Task: estimate the optPBE-vdW result for SrSe2 in C2/m.
Answer: unit cell volume 173.0 Å³ and number of atoms in the cell 6

Task: estimate the revPBE result for cubic TaW3 in Fm-3m.
Answer: unit-cell volume 267.1 Å³ and number of formula units Z 4